Simulation summary

Ca2SnSe3 (Immm), (001) surface plane, a half-occupied layer of SnSe termination above CaSe
functional: r2SCAN+rVV10
calculated surface band gap: 1.10 eV

AgRuF6 (R-3), (10-14) surface plane, F termination above F
functional: DFT (r2SCAN)
calculated surface band gap: 1.01 eV

BaSc2Si3O10 (P21/m), (001) surface, ending in 2 O (out of BaO2) over Ba (out of BaO2) and Si2O2
functional: DFT (r2SCAN)
calculated surface band gap: 4.52 eV

Sr3Se2S (P-3m1), (10-12) surface plane, Sr3Se2S termination above Sr3Se2S
functional: r2SCAN+rVV10
calculated surface band gap: 2.61 eV

As2TeSe2 (C2/m), (201) surface, ending in Se over Se and AsTe
functional: r2SCAN+rVV10
calculated surface band gap: 0.72 eV

CaSnF6 (Fm-3m), (110) surface plane, 2 F termination above CaSnF2
functional: DFT (r2SCAN)
calculated surface band gap: 4.94 eV

BaMnP2O7 (P-1), (010) surface plane, 2 O termination above Mn
functional: r2SCAN+U
calculated surface band gap: 4.16 eV

Bi12SnO20 (I23), (100) surface plane, 2 O termination above 2 O and 4 Bi
functional: DFT (r2SCAN)
calculated surface band gap: 2.85 eV